Calculated properties

formula; symmetry; functional; calculated absorption edge offset above Eg [eV]; direct absorption onset at α = 10 μm⁻¹ [eV]; α_direct at λ = 589 nm [per μm]; ideal solar cell efficiency for a 0.5 μm thick absorber with direct absorption only [%]
Pu2ScNa3Te6; C2/m; r2SCAN+rVV10 shifted to the HSE06 gap; 0.45; 2.84; 0.77; 16.0
Ba8P3NCl4; R-3m; r2SCAN+rVV10 shifted to the HSE06 gap; 0.04; 2.53; 5.2; 26.5
Tc2O2F3; C2/c; r2SCAN shifted to the HSE06 gap; 0.00; 1.21; 19; 33.4
AgRb2Cl7; C2/m; r2SCAN+rVV10 shifted to the HSE06 gap; 0.14; 1.97; 12; 25.3
HgNa2K2P2; R-3m; r2SCAN+rVV10 shifted to the HSE06 gap; 0.41; 2.64; 1.0; 18.9
In2ZnCl2F2; C2/m; r2SCAN+rVV10 shifted to the HSE06 gap; 0.12; 2.89; 0.00; 15.6
Cr3ScMg2Se8; R-3m; r2SCAN shifted to the HSE06 gap; 0.34; 2.36; 0.00; 15.1
Sn2Mg6Ge; Immm; r2SCAN shifted to the HSE06 gap; 1.19; 2.10; 11; 4.1
Cr3TeBr7; P3m1; r2SCAN+U+rVV10 shifted to the HSE06 gap; 0.11; 2.69; 0.00; 13.4
TiPuBr6; C2/m; r2SCAN+U+rVV10 shifted to the HSE06 gap; 0.43; 3.46; 0.00; 7.3
HgCu2I3Cl; Cm; r2SCAN+rVV10 shifted to the HSE06 gap; 0.03; 2.26; 7.9; 31.2
Ba5SiSb2; Pnma; r2SCAN+rVV10 shifted to the HSE06 gap; 0.08; 1.32; 39; 28.3